DFT results

Nd3Si2O8Cl (space group C2/c); r2SCAN meta-GGA; elastic constant (C44): 58.6 GPa; elastic constant (C55): 55.0 GPa; elastic constant (C66): 51.3 GPa; elastic constant (C15): -22.1 GPa; elastic constant (C25): -7.5 GPa; elastic constant (C35): -8.5 GPa
K2Au2ICl3 (space group Cm); r2SCAN meta-GGA; formation energy: -1.18 eV/atom
NiCo2AsO6 (space group R3); r²SCAN+U; distance to the next valence band of its spin: 0.00 eV
Ag3CuS2 (space group I41/amd); DFT (PBE); formation energy: -0.05 eV/atom